Calculated properties

Compound, Symmetry, Case, Functional, v_median of heat carriers along the axis of smallest κ [km/s], Median lifetime of phonons carrying heat along the worst-conducting direction [ps]
HfTe5, No. 63, at 300 kelvin, r2SCAN+rVV10, 1.4, 74